DFT results

optPBE-vdW run on tetragonal K2Mg2SbBi (space group P4mm, #99) finished: E_f = -0.6 eV per atom
r²SCAN run on cubic Ti3Zn3O (space group Fd-3m, #227) finished: reflectance dip wavelength = 460 nm, reflectance at the dip minimum = 44 %